Crystal & Space group & Method & Electron-phonon coupling λ \\
\hline
tetragonal ScCu₂ & I4/mmm & linear response in r2SCAN & 0.23 \\
tetragonal V₅SiC₂ & I4/mcm & linear response in r2SCAN & 0.31 \\
trigonal Zr₂TaC₂ & P3̄m1 & linear response in PBEsol & 0.37 \\